SrCo4Si6 in I-42m by r²SCAN (remark: metallic, and in good metals electrons carry most of the heat) => K/μ 2.13, longitudinal sound velocity v_L 6.80 km/s, shear sound velocity 3.65 km/s, v_m 4.08 km/s, T_D 503 K, amorphous limit of the lattice thermal conductivity 1.3 W/(m·K)
ordered Sr0.5Ca0.5AlSiN3 in P1, at a temperature of 600 K by r²SCAN => lattice thermal conductivity along the a axis within a single 100 nm grain 4.1 W/(m·K), κ_L ∥ b (within one 100 nm grain) 4.4 W/(m·K), c-axis κ_ph within one 100 nm crystallite 4.2 W/(m·K)
Y6IrSi2 in P-62m by r²SCAN => cell volume per atom 25.1 Å³ per atom
NpRh3H in Pm-3m, 237Np Mössbauer spectroscopy by r²SCAN => Np IS vs. NpAl2 -30 mm/s
Na3PaCl7 in Cm by r2SCAN+rVV10 => E_f -2.18 eV/atom
Ti2WRh9 in P4/mmm by r²SCAN => imaginary dielectric function ε_2 (interband only) at 3 eV 32, imaginary dielectric function ε_2 (interband only) at 5 eV 7.4
CaHfZrIr2 in I-4m2 by r²SCAN => small-sphere absorption in water over the 400–700 nm range 15 μm²/μm³, small-sphere absorption in water over the 700–1350 nm range 7.7 μm²/μm³
Rb3LaTm2S6 in C2/m by r2SCAN+rVV10 => electron band mass 0.59 mₑ